{"compound": "Sr2VMoO6", "space_group": "P4/mmm", "method": "r2SCAN", "volume of the unit cell [Å³]": 481.2, "number of atoms in the cell": 40, "volume per atom [Å³]": 12.03}
{"compound": "Suzuki-phase Na₆MgBr₈", "method": "r2SCAN+rVV10", "conventional cell volume [Å³]": 1607, "number of formula units Z": 4}
{"compound": "SrZnF₄", "space_group": "P4/mmm", "method": "PBE", "unit cell volume [Å³]": 82.88, "number of formula units Z": 1}
{"compound": "SbAlO₃", "space_group": "R3m", "method": "PBEsol", "unit cell volume (hexagonal axes) [Å³]": 168.3, "number of atoms in the cell": 15}
{"compound": "EuTa₂WS₆", "space_group": "Amm2", "method": "r2SCAN", "volume of the unit cell [Å³]": 417.8, "number of formula units Z": 2}
{"compound": "ordered ZnAl₀.₂₅Ga₀.₇₅PO", "space_group": "P1", "method": "PBEsol", "unit cell volume (16 atoms) [Å³]": 247.4}
{"compound": "Sr₂CdO₃", "space_group": "P3̄m1", "method": "r2SCAN+rVV10", "cell volume (Z = 1) [Å³]": 92.40, "volume per atom [Å³]": 15.40}
{"compound": "RhCoCuAl₃", "space_group": "Amm2", "method": "r2SCAN", "volume of the conventional unit cell [Å³]": 150.2, "number of formula units Z": 2, "volume per atom [Å³]": 12.52}
{"compound": "CoMnO₂(BO₃)", "space_group": "C2", "method": "r2SCAN+U", "conventional cell volume [Å³]": 1347, "number of atoms in the cell": 160}
{"compound": "wurtzite CdS", "space_group": "P63mc", "method": "PET-OMat-S+D3(BJ) (machine-learned potential)", "cell volume V (4 atoms) [Å³]": 100.9}
{"compound": "Co₆B", "space_group": "P4/nbm", "method": "r2SCAN", "conventional cell volume (70 atoms) [Å³]": 693.7, "volume per atom [Å³]": 9.910}
{"compound": "SrCaTiO₄", "space_group": "Pbcm", "method": "HSE06", "conventional cell volume (28 atoms) [Å³]": 362.0}
{"compound": "W₃Pd₂GeSi₃", "space_group": "Fmm2", "method": "PET-MAD-S 1.6 (machine-learned potential)", "remark": "doubtful: it relaxed to a cell whose proportions differ from the given one's by over 8%", "conventional cell volume [Å³]": 521.1, "number of formula units Z": 4, "volume per atom [Å³]": 14.47}
{"compound": "Au₇Cu₂", "space_group": "C2/m", "method": "BEEF-vdW", "unit cell volume [Å³]": 312.1, "number of formula units Z": 2}
{"compound": "LaRh₂P₂", "space_group": "I4/mmm", "method": "PET-OMAD-S (machine-learned potential)", "volume of the conventional unit cell (20 atoms) [Å³]": 332.1, "volume per atom [Å³]": 16.61}
{"compound": "HfPd₇Ge₂", "space_group": "I4/mmm", "method": "r2SCAN", "conventional cell volume [Å³]": 322.8, "number of atoms in the cell": 20, "volume per atom [Å³]": 16.14}
{"compound": "Mg₄P₆As₁₂S", "space_group": "I4̄3m", "method": "PBEsol", "unit cell volume (Z = 2) [Å³]": 1180}
{"compound": "niobium carbide", "space_group": "Amm2", "method": "r2SCAN", "unit cell volume (Z = 2) [Å³]": 46.38}
{"compound": "In₃GaSe₃S", "space_group": "Cm", "method": "SevenNet-0+D3(BJ) (machine-learned potential)", "unit cell volume [Å³]": 439.9, "number of formula units Z": 2, "volume per atom [Å³]": 27.49}
{"compound": "Mg₂ScZrAu₂Ag₂", "space_group": "P4̄m2", "method": "PBEsol", "unit-cell volume (8 atoms) [Å³]": 146.1}
{"compound": "C15 Au₂Pb", "method": "MACE-MPA-0 (machine-learned potential)", "volume of the conventional unit cell [Å³]": 539.6, "number of formula units Z": 8}
{"compound": "A15 trimolybdenum silicide", "method": "PBEsol", "unit cell volume [Å³]": 114.9, "number of formula units Z": 2}
{"compound": "Mg₃FeGe₂", "space_group": "Cmmm", "method": "PBE", "cell volume V [Å³]": 484.3, "number of atoms in the cell": 24}
{"compound": "ScNbMo₂Fe₂", "space_group": "Imm2", "method": "SevenNet-l3i5 (machine-learned potential)", "conventional cell volume (Z = 2) [Å³]": 186.9}
{"compound": "MnTl₁₂", "space_group": "Im3̄", "method": "PBEsol", "unit cell volume [Å³]": 714.0, "number of formula units Z": 2, "volume per atom [Å³]": 27.46}
{"compound": "ε-indium monoselenide", "method": "vdW-DF2", "volume of the conventional unit cell (8 atoms) [Å³]": 270.4}
{"compound": "c-boron phosphide", "method": "MS1", "unit cell volume (8 atoms) [Å³]": 93.24}
{"compound": "Zn₂Al₂S₂Se₃", "space_group": "P3̄m1", "method": "SCAN+rVV10", "volume of the conventional unit cell [Å³]": 189.6, "number of atoms in the cell": 9}
{"compound": "K₆Na₆BiSb₃", "space_group": "Cm", "method": "r2SCAN", "unit cell volume (32 atoms) [Å³]": 1151}
{"compound": "Ba₂LaCu₂TlO₇", "space_group": "Pmm2", "method": "MACE-MPA-0 (machine-learned potential)", "conventional cell volume [Å³]": 200.7, "number of atoms in the cell": 13}
{"compound": "Cs2TeF4Cl2", "space_group": "I4/mmm", "method": "PET-MAD-S 1.6 (machine-learned potential)", "unit cell volume (Z = 2) [Å³]": 543.7}
{"compound": "ordered SrSe₀.₇₅S₀.₂₅", "space_group": "Pm3̄m", "method": "PBE", "unit cell volume [Å³]": 243.5, "number of atoms in the cell": 8}